* Pt9CoNb2 (P4/mmm): r²SCAN magnetic moment 0.38 μB/formula unit
* MgBi2Te4 (C2/m): r²SCANh magnetic moment 0.00 μB/formula unit
* RbTiVS4 (Cm): r²SCAN magnetic moment 0.00 μB/formula unit
* SnAu6La2 (P-3m1): r²SCAN magnetic moment 0.00 μB/formula unit
* VHfSe4 (P-3m1): PBE+D3(BJ) (remark: another spin order may be lower) magnetic moment 1.07 μB/formula unit
* Mn2BaSb2 (Fmmm): LDA (remark: another spin order may be lower) magnetic moment 6.69 μB/formula unit
* SnOS (I4/m): r²SCAN+rVV10 magnetic moment 0.00 μB/formula unit
* NiCa2O3Br (P4/nmm): MN15-L magnetic moment 1.00 μB/formula unit
* CsSnBSe3 (P-1): r²SCAN magnetic moment 0.00 μB/formula unit
* Mn2Cd4Se3Te3 (Pm): PBE (remark: another spin order may be lower) magnetic moment 10.00 μB/formula unit
* ZnCuMn6C2 (Fm-3m): r²SCAN magnetic moment 20.01 μB/formula unit
* Sn3Y5 (P63/mcm): revPBE+D3 magnetic moment 0.00 μB/formula unit